Simulation summary

When InSnBSe₅ (space group P3) is calculated with r2SCAN+rVV10, the formation energy per atom is -0.40 eV per atom.